First-principles data

PET-OMAD-S (machine-learned potential) run on tetragonal Nb4Ru3Al [P4/mmm] finished: volume of the conventional unit cell = 126.2 Å³, number of atoms in the cell = 8, volume per atom = 15.77 Å³
revTPSS run on tetragonal NbAuAl2 [P4/mmm] finished: volume of the conventional unit cell (4 atoms) = 64.90 Å³
rVV10 run on trigonal Hf2SnSSe5 [P3m1] finished: volume of the conventional unit cell (9 atoms) = 232.2 Å³
optB86b-vdW run on hexagonal LaZnGe [P6_3/mmc] finished: volume of the conventional unit cell = 137.7 Å³, number of formula units Z = 2
DFT (PBE) run on monoclinic KNaSiAs2 [C2] finished: volume of the conventional unit cell (20 atoms) = 558.3 Å³
DFT (r2SCAN) run on tetragonal VAgGa [P4/nmm] finished: volume of the conventional unit cell (6 atoms) = 91.92 Å³
DFT (r2SCAN) run on rhombohedral Al2Hf5N3 [R-3m] finished: volume of the conventional unit cell (hexagonal axes, 30 atoms) = 443.7 Å³
PBEsol+D3(BJ) run on tetragonal InGa2Al2As5 [I-4m2] finished: volume of the conventional unit cell = 463.3 Å³, number of formula units Z = 2
r2SCAN+rVV10 run on rhombohedral cadmium aluminum sulfide [R3m] finished: volume of the conventional unit cell (hexagonal axes, 42 atoms) = 817.3 Å³
MACE-MPA-0 (machine-learned potential) run on tetragonal Hf4Sn2SiGeO16 [P-4m2] finished: volume of the conventional unit cell = 299.5 Å³, number of atoms in the cell = 24
DFT (PBEsol) run on trigonal Li7Au2 [P-31m] finished: volume of the conventional unit cell (Z = 1) = 148.1 Å³
DFT-LDA run on orthorhombic HfSnO4 [Cmmm] finished: volume of the conventional unit cell = 145.9 Å³, number of formula units Z = 2